Calculated properties

| compound | symmetry | theory | result |
|---|---|---|---|
| RbTlAg$_2$Cl$_6$ | R3 | r2SCAN+rVV10 | field gradient Vzz (Rb) 3.30 ×10²¹ V/m²; field gradient's asymmetry (Rb) 0.00; quadrupole coupling size (Rb) 10.6 MHz; highest NQR line (Rb) 5.32 MHz; field gradient Vzz (Tl) -1.68 ×10²¹ V/m²; field gradient's asymmetry (Tl) 0.00 |
| Ra2MnB6O12 | R-3 | r2SCAN+U | field gradient Vzz (Ra) 19.1 ×10²¹ V/m²; field gradient's asymmetry (Ra) 0.00; field gradient Vzz (Mn) -1.83 ×10²¹ V/m²; field gradient's asymmetry (Mn) 0.00; quadrupole coupling size (Mn) 14.6 MHz; highest NQR line (Mn) 4.38 MHz |
| ZrAuAl | P63mc | DFT (r2SCAN) | field gradient Vzz (Zr) -6.95 ×10²¹ V/m²; field gradient's asymmetry (Zr) 0.00; quadrupole coupling size (Zr) 29.6 MHz; highest NQR line (Zr) 8.88 MHz; field gradient Vzz (Al) 2.70 ×10²¹ V/m²; field gradient's asymmetry (Al) 0.00 |
| Hf$_4$IrSi | P4/mcc | DFT (r2SCAN) | field gradient Vzz (Si) 4.62 ×10²¹ V/m²; field gradient's asymmetry (Si) 0.00 |